First-principles data

| compound | space group | theory | result |
|---|---|---|---|
| ZnBeSe2 | Pmc21 | r2SCAN meta-GGA | max. longitudinal piezo coefficient e 0.12 C m⁻²; longitudinal d_max 0.9 pC/N; maximum shear piezoelectric coefficient d 0.9 pC/N; absolute hydrostatic piezoelectric constant dh 0.5 pC/N; max. longitudinal piezo voltage constant g 11.2 mV m/N; square of the maximum thickness-mode electromechanical coupling factor 0.1 % |
| triclinic Ag4Hg3Sn2Se9 | No. 1 | r2SCAN+rVV10 and r2SCAN | max. longitudinal piezo coefficient e 0.32 C m⁻²; max. longitudinal piezo voltage constant g 84.8 mV m/N; square of the maximum thickness-mode electromechanical coupling factor 1.2 %; highest e31,f under substrate clamping 0.41 C m⁻²; maximum energy harvesting figure of merit 1.1 GPa |
| tetragonal CuGa3As2Te2 | No. 115 | r2SCAN+rVV10 and r2SCAN | max. longitudinal piezo coefficient e 0.19 C m⁻²; longitudinal d_max 2.0 pC/N; maximum shear piezoelectric coefficient d 3.6 pC/N; absolute hydrostatic piezoelectric constant dh 0.0 pC/N; max. longitudinal piezo voltage constant g 16.2 mV m/N; square of the maximum thickness-mode electromechanical coupling factor 0.2 % |
| tetragonal AgAlSiO4 | No. 82 | r2SCAN meta-GGA | max. longitudinal piezo coefficient e 0.27 C m⁻²; longitudinal d_max 3.7 pC/N; maximum shear piezoelectric coefficient d 7.5 pC/N; absolute hydrostatic piezoelectric constant dh 0.0 pC/N; max. longitudinal piezo voltage constant g 66.6 mV m/N; square of the maximum thickness-mode electromechanical coupling factor 1.0 % |
| orthorhombic Ag2SiO3 (silver metasilicate) | No. 19 | r2SCAN meta-GGA | max. longitudinal piezo coefficient e 0.15 C m⁻²; longitudinal d_max 3.3 pC/N; maximum shear piezoelectric coefficient d 17.6 pC/N; absolute hydrostatic piezoelectric constant dh 0.0 pC/N; max. longitudinal piezo voltage constant g 40.9 mV m/N; square of the maximum thickness-mode electromechanical coupling factor 0.2 % |
| BiTeO4 | Cc | r2SCAN meta-GGA | max. longitudinal piezo coefficient e 3.65 C m⁻²; longitudinal d_max 39.0 pC/N; maximum shear piezoelectric coefficient d 91.7 pC/N; absolute hydrostatic piezoelectric constant dh 4.3 pC/N; max. longitudinal piezo voltage constant g 84.5 mV m/N; square of the maximum thickness-mode electromechanical coupling factor 17.4 % |
| K2TiF6 | P63mc | r2SCAN meta-GGA | max. longitudinal piezo coefficient e 0.25 C m⁻²; longitudinal d_max 5.3 pC/N; maximum shear piezoelectric coefficient d 3.2 pC/N; absolute hydrostatic piezoelectric constant dh 6.8 pC/N; max. longitudinal piezo voltage constant g 84.1 mV m/N; square of the maximum thickness-mode electromechanical coupling factor 2.4 % |
| monoclinic Ga3AlN4 | No. 8 | r2SCAN meta-GGA | max. longitudinal piezo coefficient e 0.88 C m⁻²; longitudinal d_max 2.9 pC/N; maximum shear piezoelectric coefficient d 4.1 pC/N; absolute hydrostatic piezoelectric constant dh 0.0 pC/N; max. longitudinal piezo voltage constant g 31.0 mV m/N; square of the maximum thickness-mode electromechanical coupling factor 2.1 % |
| BaP2O6 | P212121 | r2SCAN meta-GGA | max. longitudinal piezo coefficient e 0.06 C m⁻²; longitudinal d_max 1.1 pC/N; maximum shear piezoelectric coefficient d 3.7 pC/N; absolute hydrostatic piezoelectric constant dh 0.0 pC/N; max. longitudinal piezo voltage constant g 16.5 mV m/N; square of the maximum thickness-mode electromechanical coupling factor 0.1 % |
| monoclinic MgNb3O8 | No. 8 | PBEsol+U | max. longitudinal piezo coefficient e 0.62 C m⁻²; longitudinal d_max 8.2 pC/N; maximum shear piezoelectric coefficient d 19.5 pC/N; absolute hydrostatic piezoelectric constant dh 1.5 pC/N; max. longitudinal piezo voltage constant g 24.0 mV m/N; square of the maximum thickness-mode electromechanical coupling factor 0.8 % |
| triclinic ZnGa2TeS3 | No. 1 | r2SCAN meta-GGA | max. longitudinal piezo coefficient e 0.24 C m⁻²; longitudinal d_max 2.7 pC/N; maximum shear piezoelectric coefficient d 3.8 pC/N; absolute hydrostatic piezoelectric constant dh 1.2 pC/N; max. longitudinal piezo voltage constant g 33.5 mV m/N; square of the maximum thickness-mode electromechanical coupling factor 0.7 % |
| orthorhombic Gd3InO6 | No. 36 | r2SCAN and HSE06 | max. longitudinal piezo coefficient e 0.68 C m⁻²; longitudinal d_max 5.8 pC/N; maximum shear piezoelectric coefficient d 12.0 pC/N; absolute hydrostatic piezoelectric constant dh 1.9 pC/N; max. longitudinal piezo voltage constant g 40.2 mV m/N; square of the maximum thickness-mode electromechanical coupling factor 1.6 % |